Within DFT (PBEsol), Ga4TaNb3O16 (C2, No. 5) is found to have an electron band mass of 1.06 m_e.
(VO)2(SeO3)3 (P2_1/c, No. 14) was studied in r2SCAN meta-GGA, where its b-axis hole effective mass equals 4.3 m_e, its m_h* (2° from c) equals 10 m_e and its m_h* (2° from a*) equals 25 m_e.
Within DFT (PBEsol), a ScCoGe(101) slab (Pnma, No. 62) (ISPIN = 1) is found to have a surface formation energy of 1.5 J m⁻².
NbWTe4 (P-3m1, No. 164) was studied in HSE06 hybrid DFT, where its D(E) averaged from about 0.4 eV below to about 0.4 eV above E_F equals 0.371 states/eV per atom.
Cs5TlF6 (C2/m) was studied in r2SCAN + spin-orbit coupling, where its valence-band spin splitting equals 0.00 meV, its valence-band spin-splitting coefficient α equals 0.00 eV Å, its conduction band spin-splitting energy equals 0.00 meV and its CB spin-splitting coefficient α equals 0.00 eV Å.
NaCuGaBO4 (I-4, No. 82) (lattice parameters set to CuAgGaBO4 values) was studied in r2SCAN meta-GGA (remark: without LO-TO splitting), where its highest phonon wavenumber at q = 0 (without LO–TO splitting) equals 840 cm^-1.
Within r2SCAN+D3(BJ)-ATM, a neutral O interstitial in SrZn3Ga2 (P6/mmm) (36-atom cell) is found to have a D(E) averaged from about 0.4 eV below to about 0.4 eV above E_F of 0.295 states/eV per atom.
BaYAg2 (P4/mmm, No. 123) was studied in r2SCAN meta-GGA, where its real part ε_1 of the complex permittivity for 633 nm light equals 2.3 and its ε″(633 nm) equals 5.7.